According to PBEsol, Zr3Ni3Sb4 (I-43d, No. 220) has a unit-cell volume of 732.4 Å³, a number of formula units Z of 4 and a volume per atom of 18.31 Å³.
According to PBEsol+D3(BJ)+U, CaZn2GaSi (I4mm, No. 107) has a unit-cell volume of 170.5 Å³, a number of atoms in the cell of 10 and a volume per atom of 17.05 Å³.
At the r²SCAN level, IrAl3 (Cmcm) shows a unit-cell volume (16 atoms) of 238.7 Å³.
At the r2SCAN0 level, RbErO2 (R-3m, No. 166) shows a unit-cell volume (hexagonal axes, 12 atoms) of 196.7 Å³.
At the PBEsol level, Mo2Fe3Al (P4/mmm) shows a unit-cell volume (Z = 1) of 74.98 Å³.
According to r2SCAN+rVV10, Y3Bi2Te (Immm) has a unit-cell volume (12 atoms) of 365.8 Å³.
At the PBEsol level, Ba4Mg2P3Cl3 (C2/m) shows a unit-cell volume of 748.0 Å³ and a number of formula units Z of 2.
At the SevenNet-0 (machine-learned potential) level, Sc3Rh2Cu (P2/m, No. 10) shows a unit-cell volume of 103.0 Å³ and a number of atoms in the cell of 6.